{"formula": "CaLa3N4", "sg": "No. 221", "xc": "r2SCAN", "ωp [eV]": 3.26, "square root of the mean-square Fermi velocity [×10⁵ m/s]": 3.69, "ρ0λ product [×10⁻¹⁶ Ω m²]": 18.9, "spin polarization of the current [%]": -93}
{"formula": "marcasite-type CoSe2", "xc": "r2SCAN+SOC", "spin magnetisation [T]": 0.22}
{"formula": "Sr2RhIrAl4", "sg": "No. 38", "xc": "r2SCAN", "CIE 1976 lightness": 76, "CIE 1976 a* coordinate": 4, "colour coordinate b*": 13, "C*ab": 13}
{"formula": "LaMg2VN4", "sg": "No. 31", "xc": "r2SCAN", "C11 [GPa]": 189, "C12 [GPa]": 113, "C13 [GPa]": 105, "C22 [GPa]": 147, "C23 [GPa]": 74.3, "C33 [GPa]": 209}